Simulation summary

formula & space group & functional & conventional cell volume [Å³] & number of atoms in the cell \\
\hline
AgNiMg2 & Fm-3m & SCAN & 249.0 & 16 \\